1. rutile VO$_{2}$: DFT (LDA) volume of the unit cell 55.84 Å³, number of atoms in the cell 6, volume per atom 9.306 Å³
2. BaPbSn2O6 (space group Imm2): DFT-HSE06 unit cell volume (Z = 2) 277.4 Å³
3. GeSiC (space group No. 119): DFT-r2SCAN unit-cell volume (12 atoms) 167.7 Å³, volume per atom 13.98 Å³
4. B2 CuZn: DFT (LDA) conventional cell volume 24.01 Å³, number of formula units Z 1